Computed values

| Compound | Symmetry | Functional | Energy above hull [meV/atom] | Cohesive energy [eV/atom] | States at Fermi level [per eV per atom] | Unenhanced Sommerfeld coefficient [mJ/(mol K²)] | Density [g/cm³] |
|---|---|---|---|---|---|---|---|
| ScCoGe2 | Pbam, orthorhombic | r²SCAN | 6 | 4.65 | 0.37 | 3.52 | 6.79 |